At the HSE06 level, LaRhGe3 in I4mm shows a unit-cell volume (Z = 2) of 196.5 Å³.
According to PET-OMAD-S (machine-learned potential), CaMg2Bi2 in P-3m1, trigonal has a unit-cell volume (5 atoms) of 147.2 Å³ and a volume per atom of 29.45 Å³.
According to r²SCAN, Zr3V2Ge3B in P63/mcm, hexagonal has a unit-cell volume (18 atoms) of 287.3 Å³.
According to r²SCAN, ZnRh2O4 spinel has a unit-cell volume (56 atoms) of 621.3 Å³.
At the r²SCAN level, Cu3Au-type Pt3In shows a unit-cell volume of 64.68 Å³ and a number of formula units Z of 1.
At the rev-vdW-DF2 level, WMoSTe3 in Pmc21, orthorhombic shows a unit-cell volume of 285.4 Å³ and a number of formula units Z of 2.
According to optB86b-vdW, AlO(OH) in Pmn21, orthorhombic has a unit-cell volume (8 atoms) of 57.20 Å³ and a volume per atom of 7.150 Å³.
At the HSE06 level, IrGa2 in Fm-3m, cubic shows a unit-cell volume (12 atoms) of 204.7 Å³.